Computed values

| crystal | space group | method | conventional cell volume [Å³] | number of atoms in the cell | volume per atom [Å³] |
|---|---|---|---|---|---|
| Sr2GaUO6 | P21/c | r2SCAN meta-GGA | 270.8 | 20 | 13.54 |